{"formula": "gallium aluminum phosphide GaAl4P5", "sg": "Imm2", "case": "interstitial Al, at the chemical potential limit most favorable to the defect", "xc": "r2SCAN with HSE06 band edges", "remark": "further charges may be stable", "formation energy in the +3 charge state with the Fermi level at the valence band maximum [eV]": -0.06, "formation energy in the +2 charge state with the Fermi level at the valence band maximum [eV]": 1.20}